| Compound | Space group | Theory | Result |
|---|---|---|---|
| CdLa2N2 | I4/mmm, #139 | optB86b-vdW | volume of the unit cell (Z = 2) 194.1 Å³; volume per atom 19.41 Å³ |
| Se3Br2 | C2, #5 | r2SCAN+rVV10 | volume of the unit cell (10 atoms) 293.6 Å³ |